Pd7SnBi2As2 in I4/mmm
functional: r2SCAN meta-GGA
lightness (L*): 86
colour parameter a*: 0.00
CIELAB yellow-blue coordinate b*: 5
chroma C*: 5

CoPd4Au in Pmmm
functional: r2SCAN meta-GGA
lightness (L*): 85
colour parameter a*: 1
CIELAB yellow-blue coordinate b*: 5
chroma C*: 5